Formula  Symmetry  System  Theory  Remark  Result
P63/mmc Ru(10-10) on P4/nmm SrTiN2(001)  -  -  r2SCAN+rVV10  this method failed a lab check: work of separation  work of separation 1.59 J/m²
Cs3BaPb2Po(CO3)2F3  P3m1  -  DFT-r2SCAN  -  volume 22.3 Å³ per atom
Ca2IrSn8  P4/mmm  -  DFT (LDA)  -  density of states within about 0.4 eV of the Fermi level 0.389 states/eV per atom
CsNp2O7  P2/m, #10  -  DFT-r2SCAN  -  net magnetic moment 0.00 μB per atom
Sr3Pb3N2Bi2  P-3m1, #164  2 + 2 superlattice  DFT (LDA)  -  formation energy -0.59 eV per atom
GdFe3(BO3)4  R32, #155  -  r2SCAN+D3, Reuss's bound, as under hydrostatic pressure  -  bulk modulus 173 GPa
EuZn2Si2  I4/mmm  -  DFT-r2SCAN  -  quadrupole coupling size (Zn) 8.80 MHz; highest NQR line (Zn) 2.64 MHz; field gradient Vzz (Si) 1.93 ×10²¹ V/m²; field gradient's asymmetry (Si) 0.00
RhS2Br12  R-3m, #166  -  r2SCAN+rVV10  -  states at the Fermi level per eV per atom of its element (Rh 4d) 2.94; states at the Fermi level per eV per atom of its element (S 3p) 0.25; states at the Fermi level per eV per atom of its element (Br 4p) 0.42